DFT results

Calculations on Sr3AlAs3 (Cmce, orthorhombic) with r²SCAN+rVV10 yield a magnetic moment per atom of 0.00 μ_B/atom.

With r2SCAN, we obtain for Ra2ScO3F (I4mm, tetragonal) (300 K) a frequency ω at which the normalized cumulative κL reaches 50% of 41 cm^-1 and a frequency ω at which the normalized cumulative κL reaches 90% of 302 cm^-1.